Calculated properties

With r2SCAN+U, we obtain for SrLaFeSnO6 [Pc] a unit-cell volume of 256.2 Å³ and a number of atoms in the cell of 20.